DFT results

## SnPdMg [P6̄2m, No. 189], tin-119 Mössbauer spectra
r2SCAN results
isomeric shift of Sn referred to CaSnO₃ or SnO₂: 1.93 mm/s
tin quadrupole splitting Δ: -1.19 mm/s
EFG Vzz (Sn): 14.0 ×10²¹ V/m²
(Vxx − Vyy)/Vzz at the Sn site: 0.43